When Mn5Ge [R32] is calculated with optB88-vdW (remark: not the ground state), the total magnetic moment per formula unit is 2.56 μB.
When rhombohedral CrCl3 [R-3] is calculated with rVV10, the total magnetic moment per formula unit is 0.00 μB.